First-principles data

Formula; Symmetry; Theory; Excess of the least direct gap over the band gap by DD-r2SCANH [eV]
RbBaScBr6; P21; DD-r2SCANH with spin-orbit coupling; 0.00
Nb2NClF6; Pma2; DD-r2SCANH with spin-orbit coupling; 0.01
ordered Ba0.5Ca0.5MoO4; C2/c; DD-r2SCANH with spin-orbit coupling; 0.01
cubic Ca2Si; -; DD-r2SCANH; 0.02
thortveitite-type In2Ge2O7; C2/m; DD-r2SCANH with spin-orbit coupling; 0.02
Ag2Te; Cmcm; DD-r2SCANH with spin-orbit coupling; 0.01
Tl6SBr4; P4/mnc; DD-r2SCANH with spin-orbit coupling; 0.00
RbTlCl2; Fm-3m; DD-r2SCANH with spin-orbit coupling; 0.47
K2Sr(O2)2; Ibam; DD-r2SCANH with spin-orbit coupling; 0.18
PbI2; Fm-3m; DD-r2SCANH with spin-orbit coupling; 0.84
Tl2SrHfS4; C2/c; DD-r2SCANH with spin-orbit coupling; 0.37
Rb2Ca(TeO3)2; R-3m; DD-r2SCANH with spin-orbit coupling; 0.06